Simulation summary

r2SCAN+rVV10 gives Sb4V3 in C2/m a total magnetic moment per formula unit of 0.00 μB.

r2SCAN gives AgBe3AlO5 in R3m a total magnetic moment per formula unit of 0.00 μB.

r2SCAN predicts that AsMnTe in P21/c has a total magnetic moment per formula unit of 4.00 μB.

r2SCAN predicts that LaPt3 in Pm-3m has a total magnetic moment per formula unit of 0.00 μB.

r2SCAN+U predicts that LiNiO4P in Pnma has a total magnetic moment per formula unit of 0.00 μB.

r2SCAN predicts that IrO4Sr2 in I4/mmm (remark: the magnetic order is undecided) has a total magnetic moment per formula unit of 0.9 μB.

PBEsol predicts that FeSeTe3Ti2 in Cm (remark: another spin order may be lower) has a total magnetic moment per formula unit of 1.83 μB.

r2SCAN gives Mg2HgTe3 in Cmc21 a total magnetic moment per formula unit of 0.00 μB.

r2SCAN gives O5Sc3 in P1 a total magnetic moment per formula unit of 0.00 μB.

r2SCAN gives NaBaLuF6 in I-4 a total magnetic moment per formula unit of 0.00 μB.

PBE0 predicts that Ca3F40SnTi8 in Cm has a total magnetic moment per formula unit of 0.00 μB.

r2SCAN+U gives Fe2Mo3O12 in R-3c a total magnetic moment per formula unit of 0.00 μB.

r2SCAN gives GdS3Sc in Pnma (remark: the magnetic order is undecided) a total magnetic moment per formula unit of 0.00 μB.

r2SCAN predicts that CsI3Ti in P63/mmc has a total magnetic moment per formula unit of 0.00 μB.

r2SCAN gives Au9Cu2Mn in P4/mmm (remark: another spin order may be lower) a total magnetic moment per formula unit of 4.59 μB.

r2SCAN gives BBa3O3P in P63/mmc a total magnetic moment per formula unit of 0.00 μB.